Calculated properties

crystal, symmetry, functional, result
triclinic C14H4Br6N4, P-1, HSE06+D3(BJ), volume of the unit cell 422.3 Å³; number of atoms in the cell 28
LuBiMn2Si2O10, C2, HSE06, volume of the unit cell (Z = 2) 369.6 Å³
U3WO9(OH)3, R3, r2SCAN+U, "volume of the unit cell (hexagonal axes, 57 atoms) 754.7 Å³; volume per atom 13.24 Å³"
monoclinic Pt2Pd3, C2/m, MACE-MPA-0 (machine-learned potential), volume of the unit cell 154.8 Å³; number of formula units Z 2